rhombohedral KSmSe₂ [R3̄m, rhombohedral] by hybrid DFT (HSE06) → conventional cell volume (hexagonal axes, 12 atoms) 374.7 Å³